Simulation summary

Crystal  Space group  System  Theory  Volume [Å3/atom]
Sn3PdBa  I4mm, #107  -  r2SCAN  27.3
GaAlSrB2O7  R3, #146  -  optB88-vdW  14.5
Al3Ca6Si8N18  P1, #1  -  r2SCAN  11.8
LaLuPBi  R3m, #160  -  MACE-MPA-0 (machine-learned potential)  28.4
Al20V2U  Fd-3m, #227  -  r2SCAN  16.1
Cr3Cu2SbS8  R-3m, #166  -  HSE12  18.1
Zr2Ta  Cmmm, #65  -  r2SCAN  21.1
Cs4Te3S3  P21/m  -  r2SCAN+rVV10  37.4
orthorhombic Ca2Si  -  -  r2SCAN  27.5
Ni2HoCaAs2  P6_3/mmc, #194  -  r2SCAN  18.5
AgBaTe2S4  I-42m, #121  -  r2SCAN+rVV10  25.0
Ba4SbSe2Br  I4/mmm  -  PBEsol  37.4
IrTa2Se6  C2/m, #12  -  r2SCAN+rVV10  22.3
Li2Cs2SSe  P4mm, #99  -  PBEsol  26.3
CaZn3SeTe3  R3m  +1.6% biaxial strain in the (0001) plane  MACE-MPA-0 (machine-learned potential)  32.1
CrTa5  C2/m, #12  -  r2SCAN  17.0